Rb2BaCdAs2 (space group Pmc21, #26) by r²SCAN+rVV10 -> conventional cell volume 381.6 Å³, number of formula units Z 2
ZrAgAl (space group I4mm, #107) by HISS -> conventional cell volume 109.8 Å³, number of formula units Z 2
Ba4AlIn3Sn4H4 (space group P3m1, #156) by DFT-PBEsol -> conventional cell volume 398.5 Å³, number of atoms in the cell 16
Ba2PtCuSb2 (space group P-6m2, #187) by DFT-PBEsol -> conventional cell volume 172.0 Å³, number of atoms in the cell 6